DFT results

orthorhombic Y5Al2 (Ibam, no. 72) by r2SCAN meta-GGA → d ln M/d ln V 2.94, hydrostatic bulk modulus 48.3 GPa
tetragonal MoFeNi6 (P4/mmm, no. 123) by r2SCAN meta-GGA → Mo local moment 0.40 Bohr magnetons, Fe local moment 3.28 Bohr magnetons